Calculated properties

DFT-PBEsol run on MnBi [P63/mmc] finished: net moment per formula unit = 3.43 μB
DFT (r2SCAN) run on PaSn4 [P4/mmm] finished: net moment per formula unit = 0.00 μB